Computed values

At the r²SCAN level, Ba3MgTaNbO9 in P3m1 shows a lowest antisite pair formation energy of 0.01 eV. According to r2SCAN+rVV10, SrCdGe in Pnma (elements: metals) has a lowest antisite pair formation energy of 1.36 eV. At the r2SCAN+rVV10 level, CaZr4S8 in R-3m shows a lowest antisite pair formation energy of 0.96 eV. According to r²SCAN, Ni3Sn-type Ni3In has a lowest antisite pair formation energy of 1.27 eV. At the r²SCAN level, orthorhombic MnCoSi in Pnma shows a lowest antisite pair formation energy of 1.38 eV. At the r²SCAN level, Y3Ir3Sn in Cmcm (elements: metals) shows a lowest antisite pair formation energy of 0.63 eV. At the r²SCAN level, KSnAs in P63mc (elements: metals) shows a lowest antisite pair formation energy of 1.17 eV. At the r²SCAN level, L10 CoPt in P4/mmm shows a lowest antisite pair formation energy of 0.51 eV. At the r²SCAN level, TaFeP in Pnma shows a lowest antisite pair formation energy of 3.61 eV. At the r²SCAN level, Sr5Mg24Ge18 in Cmmm (elements: metals) shows a lowest antisite pair formation energy of 0.81 eV.